DFT results

With r2SCAN+SOC, we obtain for Tl4SbAsBi2 [I-4] a unit-cell volume of 600.2 Å³ and a number of atoms in the cell of 16.
With DFT (r2SCAN), we obtain for Sc6SnGeTe4 [C2/m] a cell volume V of 598.7 Å³ and a number of atoms in the cell of 24.
With hybrid DFT (HSE06), we obtain for Cs2SrMgBi2 [P-4m2] a conventional cell volume (6 atoms) of 266.6 Å³.
With r2SCAN+rVV10, we obtain for Rb2TaAgPo4 [C2] a cell volume (16 atoms) of 632.5 Å³ and a volume per atom of 39.53 Å³.
Calculations on PbInFeF6 [P3m1] with r2SCAN+rVV10 yield a cell volume of 129.4 Å³ and a number of atoms in the cell of 9.
Calculations on Yb4Ni10Ga21 [C2/m] with DFT (r2SCAN) yield a volume of the conventional unit cell of 1049 Å³ and a number of atoms in the cell of 70.
Calculations on Cr6PdPtN2 [Fm-3m] with MS-B86bl yield a unit cell volume (Z = 4) of 442.0 Å³.
Calculations on La2RuRhGe2 [P-4m2] with DFT (r2SCAN) yield a cell volume of 132.3 Å³ and a number of formula units Z of 1.
Calculations on HgMnSeTe [P-4m2] with DFT (r2SCAN) (remark: not the ground state) yield a unit cell volume (Z = 2) of 243.6 Å³.
Calculations on Ga3PAsSb [Imm2] with DFT (LDA) yield a conventional cell volume (Z = 2) of 278.3 Å³ and a volume per atom of 23.19 Å³.
Calculations on LaThC [P3m1] with r2SCAN+rVV10 yield a volume of the conventional unit cell (Z = 1) of 77.46 Å³ and a volume per atom of 25.82 Å³.
With optB86b-vdW, we obtain for laitakarite (Bi4Se3) a cell volume (hexagonal axes, 21 atoms) of 640.9 Å³.